We ran r2SCAN on Ge3Sb4O12 (I-43d) and found that its maximum squared thickness-shear coupling factor is 0.2 %, its largest thin-film piezoelectric coefficient e31,f is 0.08 C/m2 and its maximum piezoelectric energy-harvesting figure of merit (FOM) is 0.1 GPa.

When ScNbPt2Sn2 (Pmn21) is calculated with r2SCAN, the maximum squared thickness-shear coupling factor is 0.2 %, the largest thin-film piezoelectric coefficient e31,f is 0.18 C/m2 and the maximum piezoelectric energy-harvesting figure of merit (FOM) is 0.17 GPa.

We ran r2SCAN on MgZn₂S₃ (Cmc2₁, No. 36) and found that its maximum squared thickness-shear coupling factor is 2.2 %, its largest thin-film piezoelectric coefficient e31,f is 0.32 C/m2 and its maximum piezoelectric energy-harvesting figure of merit (FOM) is 1.4 GPa.

When Cu3PSe3S (Cm) is calculated with r2SCAN, the maximum squared thickness-shear coupling factor is 0.2 %, the largest thin-film piezoelectric coefficient e31,f is 0.10 C/m2 and the maximum piezoelectric energy-harvesting figure of merit (FOM) is 0.1 GPa.

When LBO (LiB₃O₅) is calculated with r2SCAN, the maximum squared thickness-shear coupling factor is 4.7 %, the largest thin-film piezoelectric coefficient e31,f is 0.70 C/m2 and the maximum piezoelectric energy-harvesting figure of merit (FOM) is 9.0 GPa.

We ran r2SCAN on SrCa3Sn4O12 (Pm) and found that its maximum squared thickness-shear coupling factor is 0.2 %, its largest thin-film piezoelectric coefficient e31,f is 0.16 C/m2 and its maximum piezoelectric energy-harvesting figure of merit (FOM) is 0.17 GPa.

When Sr₃WN₄ (Pmn2₁, No. 31) is calculated with r2SCAN, the maximum squared thickness-shear coupling factor is 30.4 %, the largest thin-film piezoelectric coefficient e31,f is 1.55 C/m2 and the maximum piezoelectric energy-harvesting figure of merit (FOM) is 19.5 GPa.

We ran r2SCAN on α-LiSiON and found that its maximum squared thickness-shear coupling factor is 3.4 %, its largest thin-film piezoelectric coefficient e31,f is 0.48 C/m2 and its maximum piezoelectric energy-harvesting figure of merit (FOM) is 4.1 GPa.

We ran r2SCAN on Sb₅O₆(PO₄) (P2₁2₁2₁, No. 19) and found that its maximum squared thickness-shear coupling factor is 1.5 %, its largest thin-film piezoelectric coefficient e31,f is 0.28 C/m2 and its maximum piezoelectric energy-harvesting figure of merit (FOM) is 0.34 GPa.

We ran r²SCAN+rVV10 and r²SCAN on Cu2MgSiTe3S (Cm) and found that its maximum squared thickness-shear coupling factor is 0.6 %, its largest thin-film piezoelectric coefficient e31,f is 0.15 C/m2 and its maximum piezoelectric energy-harvesting figure of merit (FOM) is 0.2 GPa.

We ran r²SCAN+U and HSE06 on MnTi3V2(PO4)6 (R3) and found that its maximum squared thickness-shear coupling factor is 0.9 %, its largest thin-film piezoelectric coefficient e31,f is 0.14 C/m2 and its maximum piezoelectric energy-harvesting figure of merit (FOM) is 0.22 GPa.

When NaSm₃SiS₇ (P6₃, No. 173) is calculated with r2SCAN, the maximum squared thickness-shear coupling factor is 8.8 %, the largest thin-film piezoelectric coefficient e31,f is 0.96 C/m2 and the maximum piezoelectric energy-harvesting figure of merit (FOM) is 5.4 GPa.

When Pb₂TiO(SeO₃)₂ClF (P2₁, No. 4) is calculated with r2SCAN, the maximum squared thickness-shear coupling factor is 2.1 %, the largest thin-film piezoelectric coefficient e31,f is 0.61 C/m2 and the maximum piezoelectric energy-harvesting figure of merit (FOM) is 1.8 GPa.

When TaMnRuSn (F-43m, No. 216) is calculated with r2SCAN, the maximum squared thickness-shear coupling factor is 0.4 %, the largest thin-film piezoelectric coefficient e31,f is 0.55 C/m2 and the maximum piezoelectric energy-harvesting figure of merit (FOM) is 0.58 GPa.

We ran r2SCAN on LaP₃O₉·3H₂O (P-6, No. 174) and found that its maximum squared thickness-shear coupling factor is 2.0 %, its largest thin-film piezoelectric coefficient e31,f is 0.21 C/m2 and its maximum piezoelectric energy-harvesting figure of merit (FOM) is 0.72 GPa.

We ran r²SCAN+rVV10 and r²SCAN on BaSrAs2 (P-62m) and found that its maximum squared thickness-shear coupling factor is 0.0 %, its largest thin-film piezoelectric coefficient e31,f is 0.04 C/m2 and its maximum piezoelectric energy-harvesting figure of merit (FOM) is 0.02 GPa.

We ran r2SCAN on B₃AsO₆ (C2, No. 5) and found that its maximum squared thickness-shear coupling factor is 14.6 %, its largest thin-film piezoelectric coefficient e31,f is 0.97 C/m2 and its maximum piezoelectric energy-harvesting figure of merit (FOM) is 4.9 GPa.

When Be₂(BO₃)(OH)·H₂O (P1, No. 1) is calculated with r²SCAN+rVV10 and r²SCAN, the maximum squared thickness-shear coupling factor is 7.6 %, the largest thin-film piezoelectric coefficient e31,f is 0.39 C/m2 and the maximum piezoelectric energy-harvesting figure of merit (FOM) is 2.8 GPa.